With r²SCAN+SOC, we obtain for Ca3CeNa2Se6 (space group C2/m) a spin-orbit splitting energy Δ_0 of the valence band of 0.28 eV, a spin-orbit-induced spin splitting in the valence band of 0.00 meV, an α (VB spin splitting) of 0.00 eV Å, a conduction-band spin splitting Δ_c of 0.00 meV and a spin-splitting parameter α of the conduction band of 0.00 eV Å.
With r²SCAN+SOC, we obtain for ordered Mg0.75Cd0.25S (space group P-43m) a spin-orbit splitting energy Δ_0 of the valence band of 0.076 eV, a spin-orbit-induced spin splitting in the valence band of 0.00 meV and a conduction-band spin splitting Δ_c of 0.00 meV.
With r²SCAN+SOC, we obtain for AgBaLuSe3 (space group Cmcm) a spin-orbit splitting energy Δ_0 of the valence band of 0.33 eV, a spin-orbit-induced spin splitting in the valence band of 0.00 meV, an α (VB spin splitting) of 0.00 eV Å, a conduction-band spin splitting Δ_c of 0.00 meV and a spin-splitting parameter α of the conduction band of 0.00 eV Å.
Calculations on As2RaTh (space group R-3m) with r²SCAN+SOC yield a spin-orbit splitting energy Δ_0 of the valence band of 0.33 eV, a spin-orbit-induced spin splitting in the valence band of 0.00 meV, an α (VB spin splitting) of 0.00 eV Å, a conduction-band spin splitting Δ_c of 0.00 meV and a spin-splitting parameter α of the conduction band of 0.00 eV Å.
With r²SCAN+SOC, we obtain for K4PaNb3O12 (space group Im-3m) a spin-orbit splitting energy Δ_0 of the valence band of 0.018 eV, a spin-orbit-induced spin splitting in the valence band of 0.00 meV, an α (VB spin splitting) of 0.00 eV Å, a Δ_SO (conduction band) of 0.14 eV and a conduction-band spin splitting Δ_c of 0.00 meV.
Calculations on As2BaMgSr (space group Cmc2_1) with r²SCAN+SOC yield a spin-orbit splitting energy Δ_0 of the valence band of 0.22 eV, a spin-orbit-induced spin splitting in the valence band of 31 meV, an α (VB spin splitting) of 0.55 eV Å and a conduction-band spin splitting Δ_c of 0.00 meV.
Calculations on Sc2Se4Zn (space group Fd-3m) with r²SCAN+SOC yield a spin-orbit splitting energy Δ_0 of the valence band of 0.42 eV, a spin-orbit-induced spin splitting in the valence band of 0.00 meV, an α (VB spin splitting) of 0.00 eV Å, a conduction-band spin splitting Δ_c of 0.00 meV and a spin-splitting parameter α of the conduction band of 0.00 eV Å.
With r²SCAN+SOC, we obtain for K2SrSnTe4 (space group I-42m) a spin-orbit splitting energy Δ_0 of the valence band of 0.46 eV, a spin-orbit-induced spin splitting in the valence band of 18 meV, an α (VB spin splitting) of 0.30 eV Å and a conduction-band spin splitting Δ_c of 0.00 meV.
Calculations on MgCdSn2P4 (space group I-4) with r²SCAN+SOC yield a spin-orbit splitting energy Δ_0 of the valence band of 0.079 eV, a spin-orbit-induced spin splitting in the valence band of 0.00 meV and a conduction-band spin splitting Δ_c of 0.00 meV.
Calculations on ordered LiTlSe0.5S1.5 (space group C2) with r²SCAN+SOC yield a spin-orbit splitting energy Δ_0 of the valence band of 0.15 eV, a spin-orbit-induced spin splitting in the valence band of 6 meV, an α (VB spin splitting) of 0.30 eV Å, a conduction-band spin splitting Δ_c of 4 meV and a spin-splitting parameter α of the conduction band of 0.19 eV Å.
With r²SCAN+SOC, we obtain for ordered Ge0.5Si0.5 (space group P2_1) a spin-orbit splitting energy Δ_0 of the valence band of 0.17 eV, a spin-orbit-induced spin splitting in the valence band of 0.00 meV and a conduction-band spin splitting Δ_c of 0.00 meV.
With r²SCAN+SOC, we obtain for Al5LiS8 (space group F-43m) a spin-orbit splitting energy Δ_0 of the valence band of 0.084 eV, a spin-orbit-induced spin splitting in the valence band of 0.00 meV and a conduction-band spin splitting Δ_c of 0.00 meV.
Calculations on AsCdPSi (space group I2_12_12_1) with r²SCAN+SOC yield a spin-orbit splitting energy Δ_0 of the valence band of 0.19 eV, a spin-orbit-induced spin splitting in the valence band of 9 meV, an α (VB spin splitting) of 0.27 eV Å, a conduction-band spin splitting Δ_c of 0.00 meV and a spin-splitting parameter α of the conduction band of 0.09 eV Å.
Calculations on Ca3LaSb3 (space group P2_13) with r²SCAN+SOC yield a spin-orbit splitting energy Δ_0 of the valence band of 0.52 eV, a spin-orbit-induced spin splitting in the valence band of 0.00 meV and a conduction-band spin splitting Δ_c of 16 meV.